Crystal & Space group & Method & Average volume per atom [Å3/atom] \\
\hline
ordered Ba0.75Sr0.25Zn2 & P3m1, #156 & r²SCAN & 24.4 \\